crystal	symmetry	functional	E above hull [meV/atom]	energy of cohesion [eV/atom]	electronic DOS g(E$_F$) [per eV per atom]	γ$_{band}$ [mJ/(mol K²)]	crystallographic density D$_x$ [g/cc]	formation energy with SOC [eV/atom]	lab value
L12 IrMn$_3$	Pm$\bar{3}$m	r²SCAN	0.0	4.57	0.37	3.52	10.66	-0.359	density = 11070 kg/m³, or 11.07 g/cm³ (L12 (AuCu3 type))
ZnAuAg$_2$	P4/mmm	r²SCAN	33	2.75	0.28	2.64	12.01	-0.096	-